First-principles data

| crystal | space group | case | method | net magnetic moment μ [μB per atom] |
|---|---|---|---|---|
| orthorhombic CoNi4Pd2 | #44 | lattice fixed to that of Fe2CoNi4 | HSE06 hybrid DFT | 0.86 |